* Br1 Cl4 Rb2 in P2_1/m: r²SCAN+rVV10 formation energy -1.4 eV per atom
* B2 Cu3 Y1 in P6/mmm: PET-OMat-S (machine-learned potential) formation energy 0.0 eV per atom
* CaNbSi2O7 in C2: r2SCAN formation energy -3.0 eV per atom
* Au2 Ba1 Si1 Te4 in I-42m: r²SCAN+rVV10 formation energy -0.5 eV per atom